DFT results

PBEsol run on VFe (Pm-3m) finished: cell volume V (2 atoms) = 22.86 Å³
r2SCAN+U run on Li3CuFe2O6 (C2/m) finished: cell volume V = 215.0 Å³, number of atoms in the cell = 24
MS-PBEl run on Ca2Pt3Au3Al4 (Cmmm) finished: cell volume V (24 atoms) = 441.4 Å³, volume per atom = 18.39 Å³
GFN1-xTB (tight binding) run on Sn2Si5Ge (Pm) finished: cell volume V = 196.7 Å³, number of formula units Z = 1, volume per atom = 24.59 Å³